Calculated properties

* HgZn4S4Te in R3m: HSE06 calculated bandgap energy 0.85 eV
* sodium tetraselenophosphate in Pmn2_1: PBEsol formation energy from the elements -0.66 eV atom⁻¹
* Hf3Ni3Bi4 in I-43d: r²SCAN formation energy from the elements -0.24 eV atom⁻¹
* CoNb6 in I4/mmm: r²SCAN V/N 16.8 A^3/atom
* LaHfNbIr2 in I-4m2: r²SCAN EFG V_zz (La) 7.66 ×10²¹ V/m², asymmetry parameter η of the La EFG tensor 0.00, La NQCC (absolute value) 38.1 MHz, highest NQR transition frequency for La 8.17 MHz, asymmetry parameter η of the Hf EFG tensor 0.00
* Y2ZnPd3 in R-3m: PBEsol+SOC density of states within about 0.2 eV of the Fermi energy 0.512 states/eV per atom
* MnAu5Cu in P4/mmm: r²SCAN density of states within about 0.4 eV of the Fermi energy 0.253 states/eV per atom, spin polarization near the Fermi level -10.95 %, maximum spin magnetic moment on a single atom 4.308 μ_B
* InGa3P3Sb in Pm: r²SCAN+rVV10 calculated lowest direct bandgap 0.185 eV
* Mg2AgGaSe4 in I-42m, applied [100]–[001] shear of +3.38%: r²SCAN static dielectric constant ε_0 8.1
* Al3BAs3Sb in Amm2, [001] axis strained uniaxially by -1%: HSE06 maximum first-shell bond length around antimony 2.645 Å, mean transverse normal strain 0.310 %
* Nb3As4 in R-3m: r²SCAN+rVV10 density 7.37 g/cm3, decomposition energy ΔE_d (compound minus competing phases) 169 meV/atom, crystal binding energy relative to isolated atoms 5.22 eV atom⁻¹, electronic density of states at the Fermi level N(E_F) 0.51 per eV per atom
* MnSnSb in Fmmm: r²SCAN R(450 nm) 62 %, R(550 nm) 64 %, R(633 nm) 68 %, R(650 nm) 68 %